Simulation summary

Fe2As3Te (Pm) by r²SCAN => spontaneous magnetization 0.006 T, spin polarization at EF 14 %
YCdCr₂O₈ (I4̄m2) by r2SCAN+U => spontaneous magnetization 0.074 T, spin polarization at EF 100 %
CrFeSb (F4̄3m) by r²SCAN => spontaneous magnetization 0.23 T, spin polarization at EF 87 %
Na₄LiFeF₈ (Cmmm) by r2SCAN+U => spontaneous magnetization 0.31 T
TlNpSn2Cl8 (P-1) by r2SCAN+rVV10 => spontaneous magnetization 0.13 T
La₅Si₃ (P6₃/mcm) by r²SCAN => spontaneous magnetization 0.12 T, spin polarization at EF 34 %
TiFe₃Co₄ (Pmmm) by r²SCAN => spontaneous magnetization 1.87 T, spin polarization at EF 4 %
Ra₂AmS₆ (P4₂/nmc) by r2SCAN+rVV10 => spontaneous magnetization 0.24 T
Li3Rh2PaS6 (C2/m) by r²SCAN => spontaneous magnetization 0.11 T, spin polarization at EF 100 %
CsLiNpCl₆ (P3̄1c) by r2SCAN+U => spontaneous magnetization 0.11 T
Cu₆AlO₈Cl (R3̄m) by r²SCAN => spontaneous magnetization 0.26 T, spin polarization at EF 44 %
Cs₆PaO₆ (R3̄) by r2SCAN+rVV10 => spontaneous magnetization 0.036 T, spin polarization at EF -100 %
CoNi₁₂Ge₃ (P4/mmm) by r²SCAN => spontaneous magnetization 0.37 T, spin polarization at EF -62 %
K2NiF4-type Sr₂CoO₄ by r2SCAN+U => spontaneous magnetization 0.38 T, spin polarization at EF 100 %
CeFeW3O12 (P-1) by r2SCAN+U => spontaneous magnetization 0.051 T
K₃Sc₃PaS₈ (R3̄m) by r2SCAN+rVV10 => spontaneous magnetization 0.031 T
Co₂Mn₃Cr₃O₁₆ (Cm) by r2SCAN+U => spontaneous magnetization 0.63 T, spin polarization at EF 100 %
CsCu₂TcCl₈ (C2/m) by r2SCAN+rVV10 => spontaneous magnetization 0.15 T, spin polarization at EF -100 %
Pt4Ag (Immm) by r²SCAN => spontaneous magnetization 0.15 T, spin polarization at EF -17 %
Na₄Al₃Cr(P₂O₇)₄ (P1) by r2SCAN+U => spontaneous magnetization 0.072 T
SrLaMnSnO₆ (P1) by r2SCAN+U => spontaneous magnetization 0.36 T
CrI₂·2H₂O (C2/m) by r2SCAN+U+rVV10 => spontaneous magnetization 0.31 T
La₁₁V₄O₂₆ (P1̄) by r2SCAN+U => spontaneous magnetization 0.018 T, spin polarization at EF 100 %
Mn₅Fe(PO₄)₆ (P1) by r2SCAN+U => spontaneous magnetization 0.027 T
SrCr(PO₄)₂ (P1̄) by r2SCAN+U => spontaneous magnetization 0.15 T
SrCuZrS3 (Cmcm) by r²SCAN => spontaneous magnetization 0.044 T, spin polarization at EF 64 %
BiMn2InO6 (R3) by r2SCAN+U => spontaneous magnetization 0.78 T
La₆AuIn₅ (Immm) by r²SCAN => spontaneous magnetization 0.038 T, spin polarization at EF 2 %
Y2FeCo3 (P63/mmc) by r²SCAN => spontaneous magnetization 0.71 T, spin polarization at EF -55 %
Ni₃CoSe₆ (R3) by r²SCAN => spontaneous magnetization 0.061 T, spin polarization at EF -16 %
Tutton salt Tl₂Co(SeO₄)₂·6H₂O by r2SCAN+U => spontaneous magnetization 0.098 T
InAlRuO₆ (P3̄1c) by r²SCAN => spontaneous magnetization 0.24 T, spin polarization at EF 100 %